Nb14WMn (#123) was studied in r²SCAN, where its N_4d(E_F) of Nb in states/(eV·Nb atom) equals 0.90, its N_5d(E_F) of W in states/(eV·W atom) equals 0.65 and its N_3d(E_F) of Mn in states/(eV·Mn atom) equals 0.94.
MgZn5STe5 (#6) was studied in r²SCAN, where its volume equals 27.6 Å³ per atom.
Within r²SCAN+rVV10, amorphous SiO2–Nb2O5–ZrO2–TiO2 (68.2 mol% SiO2, 17.6 mol% Nb2O5, 8.2 mol% ZrO2, 5.9 mol% TiO2) (remark: a learned potential made the glass) is found to have a vibrational specific heat (harmonic, T = 100 K) of 0.227 J/(g K), a vibrational specific heat (harmonic, T = 150 K) of 0.348 J/(g K), a vibrational specific heat (harmonic, T = 200 K) of 0.446 J/(g K), a vibrational specific heat (harmonic, T = 250 K) of 0.524 J/(g K), a vibrational specific heat (harmonic, T = 300 K) of 0.588 J/(g K) and a vibrational specific heat (harmonic, T = 400 K) of 0.680 J/(g K).
Within HSE06, BaSr2TcO6 (#7) is found to have a maximum absolute local magnetic moment on Tc (atomic-sphere integration) of 0.54 Bohr magnetons.
Within r²SCAN, Nb6CoAs2 (#189) is found to have a Nb–Co nearest-neighbor distance of 2.46 angstrom and a Nb–As nearest-neighbor distance of 2.70 angstrom.
Within r²SCAN+SOC, La2PtGe3 (#25) is found to have a DOS near E_F (about ±0.4 eV) of 0.428 states/eV per atom.
Within r²SCAN, Ba2Ti6O11N2 (Cm) is found to have a calculated bandgap energy of 2.19 eV.
Mg2Pd3Sb (#164) (under biaxial strain of -1.2% in the (0001) plane) was studied in PBEsol, where its DOS near E_F (about ±0.2 eV) equals 0.347 states/eV per atom, its strain energy E_s equals 3.429 meV atom⁻¹ and its mean in-plane stress (negative in compression) equals -2.813 GPa.
A Li_{Be} center in MgBeSn2P4 (#82) (defect formation energy minimized over growth conditions) was studied in r²SCAN with HSE06 band edges, where its E_f(q = 0, E_F = E_VBM) equals 1.54 eV and its E_f(q = -1, E_F = E_VBM) equals 1.60 eV.
A C_{i} center in Sc2CF2 (#164) (defect formation energy minimized over growth conditions) was studied in r²SCAN+rVV10 with HSE06 band edges, where its E_f(q = -2, E_F = E_VBM) equals 5.36 eV.
Ca2MgZn2 (Immm) was studied in r²SCAN, where its number of electrons in occupied 3d states per Zn atom equals 10 and its band center ε_3d − E_F of occupied Zn states equals -7.37 eV.
Within HISS, Sr4MnRe3Si4 (#121) (remark: not the ground state) is found to have a magnetization M of 0.49 μB/atom.